silver iron oxide (Ag₃FeO₄) in I4̄2m, tetragonal; r²SCAN; site-averaged Fe spin moment (incl. induced contributions) 2.99 Bohr magnetons
La2FeSbO7 in Imma; r²SCAN; site-averaged Fe spin moment (incl. induced contributions) 4.88 Bohr magnetons
FeSb₂F₁₂ in P1̄, triclinic; r2SCAN+U+rVV10; site-averaged Fe spin moment (incl. induced contributions) 4 Bohr magnetons
Rb₂MnI₂Cl₄ in I4/mmm, tetragonal; r2SCAN+U+rVV10; site-averaged Mn spin moment (incl. induced contributions) 3 Bohr magnetons
LaFeGeSi in P2₁/m, monoclinic; r²SCAN; site-averaged Fe spin moment (incl. induced contributions) 1.75 Bohr magnetons
strontium titanium tantalum oxide (Sr₂TiTaO₆) in P4/mmm, tetragonal; r²SCAN; site-averaged Ti spin moment (incl. induced contributions) 0.64 Bohr magnetons
CdMn2Cl6 in P-31m; r2SCAN+U+rVV10; site-averaged Mn spin moment (incl. induced contributions) 5 Bohr magnetons
Fr₂MoOF₅ in I4mm, tetragonal; r2SCAN+U; site-averaged Mo spin moment (incl. induced contributions) 1 Bohr magnetons
barium nickel fluoride (BaNiF₅) in P2₁2₁2₁, orthorhombic; r2SCAN+U; site-averaged Ni spin moment (incl. induced contributions) 1 Bohr magnetons
Sr2Mn2Si2C in C2/m; r²SCAN; site-averaged Mn spin moment (incl. induced contributions) 2.79 Bohr magnetons
lanthanum manganese carbide (La₂MnC₄) in Ibam, orthorhombic; r²SCAN; site-averaged Mn spin moment (incl. induced contributions) 2.92 Bohr magnetons
VNi₂Pd intermetallic in I4/mmm, tetragonal; r²SCAN; site-averaged V spin moment (incl. induced contributions) 0.52 Bohr magnetons